Calculated properties

Within r2SCAN+U, Ba2Cr7O14 [R-3m] is found to have an average QTAIM atomic volume of Ba of 22.0 Å3, an average QTAIM atomic volume of Cr of 7.7 Å3 and an average QTAIM atomic volume of O of 12.0 Å3. Within r2SCAN+rVV10, Cs3Rb2KI6 [C2/m] is found to have an average QTAIM atomic volume of Cs of 42.0 Å3, an average QTAIM atomic volume of Rb of 30.8 Å3, an average QTAIM atomic volume of K of 24.2 Å3 and an average QTAIM atomic volume of I of 64.2 Å3. trirutile CoTa2O6 was studied in r2SCAN+U, where its average QTAIM atomic volume of Co equals 9.2 Å3, its average QTAIM atomic volume of Ta equals 8.9 Å3 and its average QTAIM atomic volume of O equals 12.7 Å3. Within r2SCAN, monoclinic Y8RuZn2 [C2/m] is found to have an average QTAIM atomic volume of Y of 21.5 Å3, an average QTAIM atomic volume of Ru of 44.6 Å3 and an average QTAIM atomic volume of Zn of 37.8 Å3. Within r2SCAN+rVV10, rhombohedral GeP [R-3m] is found to have an average QTAIM atomic volume of Ge of 17.8 Å3 and an average QTAIM atomic volume of P of 25.9 Å3. Within r2SCAN, orthorhombic La2Mg3Cu9 [C222] is found to have an average QTAIM atomic volume of La of 21.2 Å3, an average QTAIM atomic volume of Mg of 6.2 Å3 and an average QTAIM atomic volume of Cu of 19.0 Å3. monoclinic Fe2Cr3O12 [P21/c] was studied in r2SCAN+U, where its average QTAIM atomic volume of Fe equals 7.5 Å3, its average QTAIM atomic volume of Cr equals 7.3 Å3 and its average QTAIM atomic volume of O equals 16.6 Å3. Within r2SCAN+rVV10, monoclinic C6H3Cl3O [P21/c] is found to have an average QTAIM atomic volume of C of 9.3 Å3, an average QTAIM atomic volume of H of 4.8 Å3, an average QTAIM atomic volume of O of 15.5 Å3 and an average QTAIM atomic volume of Cl of 28.8 Å3. rhombohedral SrSnS3 [R-3] was studied in r2SCAN+rVV10, where its average QTAIM atomic volume of Sr equals 19.4 Å3, its average QTAIM atomic volume of Sn equals 14.9 Å3 and its average QTAIM atomic volume of S equals 31.3 Å3. orthorhombic La5Bi4Te [Immm] was studied in r2SCAN+rVV10, where its average QTAIM atomic volume of La equals 25.1 Å3, its average QTAIM atomic volume of Bi equals 47.0 Å3 and its average QTAIM atomic volume of Te equals 44.6 Å3. Within r2SCAN+rVV10, Te2SeO7 [Pmn21] is found to have an average QTAIM atomic volume of Te of 16.3 Å3, an average QTAIM atomic volume of Se of 8.1 Å3 and an average QTAIM atomic volume of O of 15.4 Å3. Within r2SCAN, tetragonal Ba2ZnAl7 [P-4m2] is found to have an average QTAIM atomic volume of Ba of 26.6 Å3, an average QTAIM atomic volume of Zn of 22.8 Å3 and an average QTAIM atomic volume of Al of 22.5 Å3. rhombohedral Lu6IrO12 [R-3] was studied in r2SCAN, where its average QTAIM atomic volume of Lu equals 11.8 Å3, its average QTAIM atomic volume of Ir equals 10.9 Å3 and its average QTAIM atomic volume of O equals 13.3 Å3. Within r2SCAN, orthorhombic V6CrMn [Amm2] is found to have an average QTAIM atomic volume of V of 12.3 Å3, an average QTAIM atomic volume of Cr of 14.5 Å3 and an average QTAIM atomic volume of Mn of 15.6 Å3. CaLaIn4 [F-43m] was studied in r2SCAN, where its average QTAIM atomic volume of Ca equals 16.4 Å3, its average QTAIM atomic volume of La equals 27.2 Å3 and its average QTAIM atomic volume of In equals 29.7 Å3. orthorhombic Sr3CaRh [Ima2] was studied in r2SCAN, where its average QTAIM atomic volume of Sr equals 34.6 Å3, its average QTAIM atomic volume of Ca equals 37.2 Å3 and its average QTAIM atomic volume of Rh equals 59.5 Å3.